{"compound": "SrFe3P3O12", "space_group": "Imma", "method": "r2SCAN+U", "one-dimensional rms displacement of Sr atoms at 298 K [angstrom]": 0.093, "one-dimensional rms displacement of Fe atoms at 298 K [angstrom]": 0.074, "one-dimensional rms displacement of P atoms at 298 K [angstrom]": 0.065, "one-dimensional rms displacement of O atoms at 298 K [angstrom]": 0.084}
{"compound": "Rb2YPuO6", "space_group": "Fm-3m", "method": "r2SCAN", "one-dimensional rms displacement of Rb atoms at 298 K [angstrom]": 0.095, "one-dimensional rms displacement of Y atoms at 298 K [angstrom]": 0.064, "one-dimensional rms displacement of Pu atoms at 298 K [angstrom]": 0.053, "one-dimensional rms displacement of O atoms at 298 K [angstrom]": 0.095}
{"compound": "Ba3Zr2MoO9", "space_group": "C2/m", "method": "r2SCAN+U", "one-dimensional rms displacement of Ba atoms at 298 K [angstrom]": 0.081, "one-dimensional rms displacement of Zr atoms at 298 K [angstrom]": 0.055, "one-dimensional rms displacement of Mo atoms at 298 K [angstrom]": 0.052, "one-dimensional rms displacement of O atoms at 298 K [angstrom]": 0.091}
{"compound": "Rb2Ge2S5", "space_group": "C2/c", "method": "r2SCAN+rVV10", "one-dimensional rms displacement of Rb atoms at 298 K [angstrom]": 0.180, "one-dimensional rms displacement of Ge atoms at 298 K [angstrom]": 0.136, "one-dimensional rms displacement of S atoms at 298 K [angstrom]": 0.160}
{"compound": "Ba4CoRe2O12", "space_group": "R-3m", "method": "r2SCAN+U", "one-dimensional rms displacement of Ba atoms at 298 K [angstrom]": 0.083, "one-dimensional rms displacement of Co atoms at 298 K [angstrom]": 0.073, "one-dimensional rms displacement of Re atoms at 298 K [angstrom]": 0.061, "one-dimensional rms displacement of O atoms at 298 K [angstrom]": 0.090}
{"compound": "κ-gallium oxide", "method": "r2SCAN", "one-dimensional rms displacement of Ga atoms at 298 K [angstrom]": 0.066, "one-dimensional rms displacement of O atoms at 298 K [angstrom]": 0.075}
{"compound": "ScAl(BO3)2", "space_group": "R-3", "method": "r2SCAN", "one-dimensional rms displacement of Sc atoms at 298 K [angstrom]": 0.064, "one-dimensional rms displacement of Al atoms at 298 K [angstrom]": 0.058, "one-dimensional rms displacement of B atoms at 298 K [angstrom]": 0.063, "one-dimensional rms displacement of O atoms at 298 K [angstrom]": 0.067}
{"compound": "Sr2Sb2O5", "space_group": "Pnma", "method": "r2SCAN", "one-dimensional rms displacement of Sr atoms at 298 K [angstrom]": 0.094, "one-dimensional rms displacement of Sb atoms at 298 K [angstrom]": 0.091, "one-dimensional rms displacement of O atoms at 298 K [angstrom]": 0.110}